1. Ti-Cu-Au compound Ti4CuAu3 (P4mm): r²SCAN D(E_F) 0.51 per eV per atom
2. nickel telluride (Ni3Te4) (C2/m): r²SCAN D(E_F) 0.54 per eV per atom
3. Hf8Pd3Cu (P4/mmm): r²SCAN D(E_F) 0.59 per eV per atom
4. La-Mg-Zn compound LaMgZn10 (Pmmm): r²SCAN D(E_F) 0.26 per eV per atom
5. yttrium nitride (Y4N3) (Pm-3m): r²SCAN D(E_F) 0.36 per eV per atom
6. titanium vanadium indium carbide (TiVInC) (P-3m1): r²SCAN D(E_F) 0.50 per eV per atom
7. Hf-Ru-Sn compound Hf2Ru3Sn (P4/mmm): r²SCAN D(E_F) 0.23 per eV per atom
8. nickel rhodium germanide (Ni12RhGe3) (P4/mmm): r²SCAN D(E_F) 0.77 per eV per atom
9. Y4FeZn (C2/c): r²SCAN D(E_F) 0.67 per eV per atom
10. LaY2Cu2Ga2 (R-3m): r²SCAN D(E_F) 0.39 per eV per atom
11. Zr-Ta-Cu compound Zr2TaCu6 (P6/mmm): r²SCAN D(E_F) 0.43 per eV per atom
12. CaLa3Al8 (R3m): r²SCAN D(E_F) 0.68 per eV per atom
13. Sc-Zr-Fe compound ScZr3Fe (Pnma): r²SCAN D(E_F) 0.89 per eV per atom
14. yttrium palladium germanide (YPd3Ge2) (C2/m): r²SCAN D(E_F) 0.45 per eV per atom
15. Ti-V-Pd compound TiV3Pd12 (P4/mmm): r²SCAN D(E_F) 0.49 per eV per atom
16. Mn-Rh-Al compound MnRh3Al2 (P-3m1): r²SCAN D(E_F) 0.21 per eV per atom